compound, symmetry, method, result
triclinic ZnMn3O10, #1, HSE, high-frequency dielectric constant 4.22; refr. index 2.06; birefringence magnitude 0.738; reflectance in the transparent region below the gap 0.119; electronic dipole polarizability 22.0 Å³ per formula unit
SrCuScSe3, Cmcm, r²SCAN, heat of formation -1.69 eV/atom